First-principles data

MgTi5Zn6 in Immm by r²SCAN => volume 16 Å³ per atom
TiNb4MoSn2 in P-4m2 by r²SCAN => logarithmic mean energy of the phonons that couple in r2SCAN 14.2 meV, London penetration depth without defects in r2SCAN 111 nm, coherence length without defects 3 nm, spread of the superconducting gap over the Fermi surface in r2SCAN 37 %, product of λ and the phonons' mean square energy in r2SCAN 555 meV²
Fe3Co2 in P4/mmm by r²SCAN => computed band gap 0.0 eV
Ba4Bi2S in I4/mmm, under an applied pressure of 1.5 GPa by SG4 => hole mass (harmonic mean over directions) 0.408 m_e
MnVO3 in Pnma by PBEsol+DMFT at 600 K => magnetic ions' share of the states at the poorer edge of that gap 81 %
Ti3MoSi4 in Pm by SevenNet-l3i5 (machine-learned potential) => bulk modulus 177 GPa
ScHf3 in Cmcm, (001) surface by r²SCAN => work function 4.3 eV
Au3SnP7 in P21/m by r2SCAN with spin–orbit coupling (remark: The undoped crystal's own electrons and holes change the coefficient by 10 μV/K or more up to 10¹⁹ per cm³ at 300 K, up to 10²⁰ at 600 K and up to 10²⁰ at 900 K, and the second set's often at heavier doping and lower temperature too. Those values, of which some even have their sign reversed, hang on the gap, and on giving electrons and holes the same relaxation time. r2SCAN usually makes a gap too narrow. HSE06 gives these bands a gap of 0.47 eV) => undoped conductivity over relaxation time (300 K) 0.19 ×10¹⁸ per Ω m s, undoped conductivity over relaxation time (600 K) 1.7 ×10¹⁸ per Ω m s, undoped conductivity over relaxation time (900 K) 4.3 ×10¹⁸ per Ω m s
CuFe2Se3 in Pnma by r2SCAN with the gap of HSE06, with independent particles => film's extinction coefficient k at 193 nm 1.15, film's refractive index n at 193 nm 2.10
Mg2ZnO3 in Cc by r²SCAN => elastic constant (C46) -27.5 GPa
C18H13ClN2O in P-1 by r2SCAN+rVV10 => formation energy 0.0 eV per atom
ScHfZrCu in P4mm by r²SCAN => width of hyperbolic range 0.00 eV, mean interband ε2 from 800 to 2500 nm 44
FeNi7 in P-6m2 by r2SCAN with spin-orbit coupling, self-consistent => self-consistent anisotropy constant K in r2SCAN 0.18 MJ/m³, self-consistent anisotropy energy per magnetic atom in r2SCAN 0.012 meV
Ru(10-11) on Sr3SiO5(110) by r2SCAN+rVV10 => shortest distance across 2.02 Å, interface dipole 2.63 eV
Fe2Rh4SnPb in Cmmm by HSE => volume 15 Å³ per atom
Mn2GeI6 in P-31m by r2SCAN+U+rVV10 => electron effective mass 1.30 electron masses